Simulation summary

Task: estimate the r2SCAN result for AuHf<sub>2</sub>Ni<sub>2</sub>Zn<sub>3</sub>Zr (Amm2).
Answer: interband ε2 (0.5 eV) 74, interband ε2 (0.75 eV) 36, interband ε2 (1 eV) 22, interband ε2 (1.25 eV) 16, interband ε2 (1.5 eV) 21 and interband ε2 (2 eV) 33

Task: estimate the PBEsol result for Ag<sub>2</sub>CdSiTe<sub>4</sub> (I-42m).
Answer: lowest optical phonon at the zone centre (negative if imaginary) 27.40 cm⁻¹

Q: What does r2SCAN+rVV10 with HSE06 band edges give for Si<sub>2</sub>N<sub>2</sub>O(010) deposited on WSe<sub>2</sub>(0001)?
A: The valence offset (film less substrate) is -2.47 eV and the conduction offset (film less substrate) is 2.76 eV.

Task: estimate the r2SCAN result for L12 NbZn<sub>3</sub> (Pm-3m).
Answer: bulk modulus 137 GPa

Q: What does r2SCAN give for the (11-20) surface of TlMnVCl6 (P312) (12.6 Å film)?
A: The surface ionization energy is 6.36 eV.

Task: estimate the r2SCAN+rVV10 result for CuHgS<sub>2</sub>Tl (P2/c).
Answer: calculated band gap 0.44 eV

Task: estimate the r2SCAN result for Pd<sub>9</sub>Sb<sub>2</sub>V (P4/mmm).
Answer: electrons per atom (filled shells, Sb 5p) 3.1 and band centre from the Fermi level (filled shells, Sb 5p) -4.98 eV

Q: What does r2SCAN+rVV10 give for Pb<sub>2</sub>S<sub>8</sub>Zr<sub>3</sub> (C2/m)?
A: The field gradient Vzz (Pb) is 9.69 ×10²¹ V/m² and the field gradient's asymmetry (Pb) is 0.95.

Q: What does HSE06 with spin-orbit coupling give for BaIn<sub>2</sub>Se<sub>2</sub>Te<sub>2</sub> (Cccm)?
A: The calculated band gap is 2.14 eV.

Q: What does r2SCAN give for C<sub>18</sub>H<sub>36</sub>I<sub>20</sub>N<sub>4</sub> (P-1)?
A: The r2SCAN gap without the coupling is 1.08 eV.

Q: What does r2SCAN give for Li2AgAl (F-43m)?
A: The electron phonon coupling lambda is 0.37, the three lowest branches share of lambda is 33 %, the superconducting temperature is 0.17 K, the superconducting temperature anisotropic is 0.18 K, the superconducting temperature by McMillan's formula is 0.21 K and the superconducting temperature by Allen and Dynes formula is 0.22 K.

Q: What does r2SCAN give for Fe<sub>2</sub>Rh<sub>3</sub>Si (Cmmm)?
A: The resistivity times mean free path along worst axis is 21.3 ×10⁻¹⁶ Ω m² and the spin polarisation of current is 54 %.

Q: What does r2SCAN give for Ba<sub>4</sub>CaCu<sub>3</sub>O<sub>9</sub> (Pm-3n)?
A: The shear modulus is 51.5 GPa, the Young's modulus is 133 GPa, the Poisson ratio is 0.29, the density is 5.87 g/cm³, the hydrostatic bulk modulus is 105 GPa and the universal anisotropy index is 0.33.

Q: What does HSE06 give for CSi (Pbca)?
A: The calculated least direct gap is 3.95 eV, the density is 3.10 g/cm³ and the energy above competing phases is 95 meV/atom.
Experiment gives CSi (cubic, F-43m) a smallest direct gap of 6.0 eV (300 K). Experiment gives CSi (phase not stated) a density of 3.2 g/cm³ (fibre).

Task: estimate the HSE06 result for CoGe<sub>2</sub> (I4/mcm).
Answer: volume 13.4 Å³ per atom

Q: What does r2SCAN give for AlCu<sub>2</sub>Mg<sub>8</sub>Zn (P422) (+0.5% [001] uniaxial strain)?
A: The volume is 18.9 Å³ per atom.